Simulation summary

| compound | space group | case | functional | remark | result |
|---|---|---|---|---|---|
| NbNi4Cu3O12 | Im-3, cubic | - | r²SCAN+U | - | O 2p PDOS per atom integrated over occupied states 5.0; normalized first moment of the occupied O 2p projected density of states about E_F -4.15 eV |
| C17H12ClNO | P-1, triclinic | - | r²SCAN+rVV10 | - | average Bader volume of C 10.5 Å³; average Bader volume of H 6.1 Å³; average Bader volume of O 17.4 Å³; average Bader volume of N 12.9 Å³; average Bader volume of Cl 30.4 Å³ |
| K2CaH3F | Immm | - | PBEsol+D4 | - | bulk modulus B_0 26 GPa |
| VCaTeO6 | P-31c, trigonal | - | DFT-r2SCAN | - | mean onsite force constant of the calcium atoms 97 N/m; mean onsite force constant of the vanadium atoms 389 N/m; mean onsite force constant of the tellurium atoms 714 N/m; mean onsite force constant of the oxygen atoms 228 N/m |
| PbN3Cl | P21/m, monoclinic | - | DFT (LDA) | doubtful | effective mass of electrons 0.69 m_0 |
| melt-quenched amorphous Hf0.8La0.2O1.9 | - | - | r²SCAN+rVV10 | a learned potential made the glass; this method failed its lab check; its conductivities tend to be low | harmonic Allen-Feldman heat conductivity at 300 K 0.796 W/m·K; thermal diffusivity α at 300 K 0.329 mm²/s |
| NaSbSeS | R3m, rhombohedral | - | DFT-r2SCAN | - | effective mass of electrons 0.24 m_0 |
| MgSnP2 | I-42d | Sb on Sn's site | r²SCAN with HSE06 band edges | - | E(0/+1) - E_VBM 1.51 eV; E_CBM - E(0/+1) 0.59 eV; E(−1/0) - E_VBM 1.93 eV; E_CBM - E(−1/0) 0.16 eV |